We ran r2SCAN+rVV10 on CsAgSe (space group Cmcm) and found that its Bader partial charge averaged over Cs sites is 0.79 e, its Bader partial charge averaged over Ag sites is 0.10 e and its Bader partial charge averaged over Se sites is -0.89 e. We ran DFT-r2SCAN on L12 PuPd₃ and found that its Bader partial charge averaged over Pu sites is 1.40 e and its Bader partial charge averaged over Pd sites is -0.47 e. We ran DFT-r2SCAN on Sc11Ag4Al9 (space group Cmmm) and found that its Bader partial charge averaged over Sc sites is 1.39 e, its Bader partial charge averaged over Ag sites is -1.69 e and its Bader partial charge averaged over Al sites is -0.95 e. We ran r2SCAN+U+rVV10 on Fe2GaCl8 (space group Cm) and found that its Bader partial charge averaged over Fe sites is 1.46 e, its Bader partial charge averaged over Ga sites is 1.67 e and its Bader partial charge averaged over Cl sites is -0.57 e. We ran DFT-r2SCAN on Zr2NiSn (space group P21/m) and found that its Bader partial charge averaged over Zr sites is 1.43 e, its Bader partial charge averaged over Ni sites is -1.58 e and its Bader partial charge averaged over Sn sites is -1.28 e. We ran DFT-r2SCAN on In₅Bi (space group Cmmm) and found that its Bader partial charge averaged over In sites is 0.06 e and its Bader partial charge averaged over Bi sites is -0.31 e. We ran r2SCAN+rVV10 on CsInPuSe₃ (space group P2₁/m) and found that its Bader partial charge averaged over Cs sites is 0.80 e, its Bader partial charge averaged over In sites is 0.63 e, its Bader partial charge averaged over Pu sites is 1.76 e and its Bader partial charge averaged over Se sites is -1.07 e. We ran DFT-r2SCAN on Ba3Ag3Zn (space group C2/m) and found that its Bader partial charge averaged over Ba sites is 1.14 e, its Bader partial charge averaged over Ag sites is -1.00 e and its Bader partial charge averaged over Zn sites is -0.40 e.